* an amorphous solid of 30.0% Li2O, 70.0% GeO2 by moles: r2SCAN+rVV10 (remark: a learned potential made the glass) harmonic heat capacity (500 K) 0.789 J/(g K), harmonic heat capacity (600 K) 0.822 J/(g K)
* amorphous Si73Ba17Ge10 oxide: r2SCAN+rVV10 (remark: a learned potential made the glass) harmonic heat capacity (100 K) 0.231 J/(g K), harmonic heat capacity (150 K) 0.339 J/(g K), harmonic heat capacity (200 K) 0.426 J/(g K), harmonic heat capacity (250 K) 0.499 J/(g K), harmonic heat capacity (300 K) 0.559 J/(g K), harmonic heat capacity (400 K) 0.650 J/(g K)
* melt-quenched amorphous silicon titanium aluminum oxide (Si₀.₇₂Ti₀.₁₆Al₀.₁₂O₁.₉₄): r2SCAN+rVV10 (remark: a learned potential made the glass) harmonic heat capacity (500 K) 0.942 J/(g K), harmonic heat capacity (600 K) 1.00 J/(g K)
* melt-quenched amorphous SiAlYON (33.3 at.% Si, 4.9 at.% Al, 2.9 at.% Y, 20 at.% O and 38.9 at.% N): r2SCAN+rVV10 (remark: a learned potential made the glass) harmonic heat capacity (100 K) 0.185 J/(g K), harmonic heat capacity (150 K) 0.328 J/(g K), harmonic heat capacity (200 K) 0.457 J/(g K), harmonic heat capacity (250 K) 0.568 J/(g K), harmonic heat capacity (300 K) 0.662 J/(g K), harmonic heat capacity (400 K) 0.801 J/(g K)
* amorphous Zn60In30W10 oxide: r2SCAN+rVV10 (remark: a learned potential made the glass) harmonic heat capacity (100 K) 0.195 J/(g K), harmonic heat capacity (150 K) 0.275 J/(g K), harmonic heat capacity (200 K) 0.334 J/(g K), harmonic heat capacity (250 K) 0.377 J/(g K), harmonic heat capacity (300 K) 0.408 J/(g K), harmonic heat capacity (400 K) 0.447 J/(g K)
* melt-quenched amorphous hafnium tantalum zirconium lead oxide (Hf₀.₆₁Ta₀.₁₇Zr₀.₁₇Pb₀.₀₅O₂.₀₃₅): r2SCAN+rVV10 (remark: a learned potential made the glass) harmonic heat capacity (100 K) 0.124 J/(g K), harmonic heat capacity (150 K) 0.183 J/(g K), harmonic heat capacity (200 K) 0.229 J/(g K), harmonic heat capacity (250 K) 0.264 J/(g K), harmonic heat capacity (300 K) 0.289 J/(g K), harmonic heat capacity (400 K) 0.322 J/(g K)
* a-Fe-Si-B-Zr (13 at.% Si, 9 at.% B and 2 at.% Zr, balance Fe): r2SCAN (remark: a learned potential made the glass) harmonic heat capacity (100 K) 0.240 J/(g K), harmonic heat capacity (150 K) 0.338 J/(g K), harmonic heat capacity (200 K) 0.394 J/(g K), harmonic heat capacity (250 K) 0.427 J/(g K), harmonic heat capacity (300 K) 0.448 J/(g K), harmonic heat capacity (400 K) 0.472 J/(g K)
* melt-quenched amorphous SiSrAlON (20.7 at.% Si, 12.2 at.% Sr, 7.7 at.% Al, 48.2 at.% O and 11.3 at.% N): r2SCAN+rVV10 (remark: a learned potential made the glass) harmonic heat capacity (100 K) 0.236 J/(g K), harmonic heat capacity (150 K) 0.351 J/(g K), harmonic heat capacity (200 K) 0.446 J/(g K), harmonic heat capacity (250 K) 0.524 J/(g K), harmonic heat capacity (300 K) 0.587 J/(g K), harmonic heat capacity (400 K) 0.679 J/(g K)
* melt-quenched amorphous SiAlZrON (26.8 at.% Si, 6.1 at.% Al, 5.4 at.% Zr, 38.3 at.% O and 23.5 at.% N): r2SCAN+rVV10 (remark: a learned potential made the glass) harmonic heat capacity (500 K) 0.847 J/(g K), harmonic heat capacity (600 K) 0.901 J/(g K)
* melt-quenched amorphous indium silicon oxide (In₀.₇₄Si₀.₂₆O₁.₆₃): r2SCAN+rVV10 (remark: a learned potential made the glass) harmonic heat capacity (500 K) 0.485 J/(g K), harmonic heat capacity (600 K) 0.503 J/(g K)
* amorphous Zr48La26Si14Ti12 oxide: r2SCAN+rVV10 (remark: a learned potential made the glass) harmonic heat capacity (500 K) 0.532 J/(g K), harmonic heat capacity (600 K) 0.551 J/(g K)
* amorphous Hf78W22 oxide: r2SCAN+rVV10 (remark: a learned potential made the glass) harmonic heat capacity (100 K) 0.122 J/(g K), harmonic heat capacity (150 K) 0.177 J/(g K), harmonic heat capacity (200 K) 0.221 J/(g K), harmonic heat capacity (250 K) 0.254 J/(g K), harmonic heat capacity (300 K) 0.279 J/(g K), harmonic heat capacity (400 K) 0.311 J/(g K)
* melt-quenched amorphous tin zinc tungsten oxide (Sn₀.₄₈Zn₀.₃₄W₀.₁₈O₁.₈₄): r2SCAN+rVV10 (remark: a learned potential made the glass) harmonic heat capacity (100 K) 0.170 J/(g K), harmonic heat capacity (150 K) 0.245 J/(g K), harmonic heat capacity (200 K) 0.303 J/(g K), harmonic heat capacity (250 K) 0.346 J/(g K), harmonic heat capacity (300 K) 0.378 J/(g K), harmonic heat capacity (400 K) 0.420 J/(g K)
* amorphous Ge15Se45Te40: r2SCAN+rVV10 (remark: a learned potential made the glass) harmonic heat capacity (500 K) 0.252 J/(g K), harmonic heat capacity (600 K) 0.253 J/(g K)
* a-Fe-Zr-Ni-B (13 at.% Zr, 11 at.% Ni and 7 at.% B, balance Fe): r2SCAN (remark: a learned potential made the glass) harmonic heat capacity (100 K) 0.233 J/(g K), harmonic heat capacity (150 K) 0.313 J/(g K), harmonic heat capacity (200 K) 0.354 J/(g K), harmonic heat capacity (250 K) 0.377 J/(g K), harmonic heat capacity (300 K) 0.392 J/(g K), harmonic heat capacity (400 K) 0.407 J/(g K)
* melt-quenched amorphous HfLaAlON (18.9 at.% Hf, 14.8 at.% La, 4.2 at.% Al, 54.1 at.% O and 8.1 at.% N): r2SCAN+rVV10 (remark: a learned potential made the glass) harmonic heat capacity (500 K) 0.346 J/(g K), harmonic heat capacity (600 K) 0.356 J/(g K)
* melt-quenched amorphous silicon aluminum boron oxide (Si₀.₈₄Al₀.₁B₀.₀₆O₁.₉₂): r2SCAN+rVV10 (remark: a learned potential made the glass) harmonic heat capacity (500 K) 0.984 J/(g K), harmonic heat capacity (600 K) 1.05 J/(g K)
* amorphous B73N27 at 2.450 g/cm³: r2SCAN+rVV10 (remark: a learned potential made the glass) harmonic heat capacity (500 K) 1.50 J/(g K), harmonic heat capacity (600 K) 1.65 J/(g K)
* melt-quenched amorphous tantalum zirconium hafnium silicon oxide (Ta₀.₃₂Zr₀.₃₁Hf₀.₂₅Si₀.₁₂O₂.₁₆): r2SCAN+rVV10 (remark: a learned potential made the glass) harmonic heat capacity (100 K) 0.142 J/(g K), harmonic heat capacity (150 K) 0.212 J/(g K), harmonic heat capacity (200 K) 0.268 J/(g K), harmonic heat capacity (250 K) 0.310 J/(g K), harmonic heat capacity (300 K) 0.341 J/(g K), harmonic heat capacity (400 K) 0.384 J/(g K)
* melt-quenched amorphous LaZrON (19.6 at.% La, 19.6 at.% Zr, 45.7 at.% O and 15.2 at.% N): r2SCAN+rVV10 (remark: a learned potential made the glass) harmonic heat capacity (100 K) 0.171 J/(g K), harmonic heat capacity (150 K) 0.249 J/(g K), harmonic heat capacity (200 K) 0.305 J/(g K), harmonic heat capacity (250 K) 0.343 J/(g K), harmonic heat capacity (300 K) 0.370 J/(g K), harmonic heat capacity (400 K) 0.403 J/(g K)
* amorphous Si85B15 at 2.456 g/cm³: r2SCAN+rVV10 (remark: a learned potential made the glass) harmonic heat capacity (100 K) 0.301 J/(g K), harmonic heat capacity (150 K) 0.471 J/(g K), harmonic heat capacity (200 K) 0.601 J/(g K), harmonic heat capacity (250 K) 0.693 J/(g K), harmonic heat capacity (300 K) 0.758 J/(g K), harmonic heat capacity (400 K) 0.839 J/(g K)
* melt-quenched amorphous Se-Ga-Sb (24 at.% Ga and 9 at.% Sb, balance Se): r2SCAN+rVV10 (remark: a learned potential made the glass) harmonic heat capacity (500 K) 0.304 J/(g K), harmonic heat capacity (600 K) 0.306 J/(g K)
* melt-quenched amorphous IGTO (In:Ga:Sn = 71:23:6): r2SCAN+rVV10 (remark: a learned potential made the glass) harmonic heat capacity (100 K) 0.171 J/(g K), harmonic heat capacity (150 K) 0.248 J/(g K), harmonic heat capacity (200 K) 0.307 J/(g K), harmonic heat capacity (250 K) 0.351 J/(g K), harmonic heat capacity (300 K) 0.382 J/(g K), harmonic heat capacity (400 K) 0.421 J/(g K)
* amorphous C78H22 at 2.661 g/cm³: r2SCAN+rVV10 (remark: a learned potential made the glass; the glass is under strong stress) harmonic heat capacity (100 K) 0.0802 J/(g K), harmonic heat capacity (150 K) 0.205 J/(g K), harmonic heat capacity (200 K) 0.365 J/(g K), harmonic heat capacity (250 K) 0.544 J/(g K), harmonic heat capacity (300 K) 0.727 J/(g K), harmonic heat capacity (400 K) 1.07 J/(g K)